Calculated properties

| Compound | Symmetry | Functional | Remark | Result |
|---|---|---|---|---|
| SrCuMnGe$_2$ | #5 | PBEsol | not the ground state | cell volume V 544.5 Å³; number of formula units Z 6 |
| Ag2CuTaTe4 | P-42m | rev-vdW-DF2 | - | cell volume V (8 atoms) 247.8 Å³; volume per atom 30.97 Å³ |